DFT results

Q: What does r2SCAN with HSE06 band edges give for Hf on Sc's site in Sc2S3 (Fddd) (site 16g at 0.12 0.12 0.04) (remark: further charges may be stable)?
A: The donor level (+/0) above E$_v$ is 1.97 eV and the donor level (+/0) below E$_c$ is 0.02 eV.

Q: What does HSE06 hybrid DFT give for a N-on-O substitution in ZnLa$_2$BaO$_5$ (I4/mcm) (16l site at (0.15, 0.65, 0.37))?
A: The triple donor level (3+/2+) above E$_v$ is 0.81 eV, the triple donor level (3+/2+) below E$_c$ is 3.84 eV, the transition level (2+/0) above E$_v$ is 1.15 eV, the transition level (2+/0) below E$_c$ is 3.51 eV, the acceptor level (0/−) above E$_v$ is 1.68 eV and the acceptor level (0/−) below E$_c$ is 2.97 eV.

Task: estimate the HSE06 hybrid DFT result for a Ti interstitial defect in rutile SnO$_2$ (P4$_2$/mnm).
Answer: transition level (4+/3+) above E$_v$ 1.82 eV and transition level (4+/3+) below E$_c$ 1.02 eV

Q: What does r2SCAN with HSE06 band edges give for a H interstitial defect in Tb$_3$WO$_9$B (P6$_3$) (remark: 4f levels left out)?
A: The donor level (+/0) above E$_v$ is 3.64 eV and the donor level (+/0) below E$_c$ is 1.22 eV.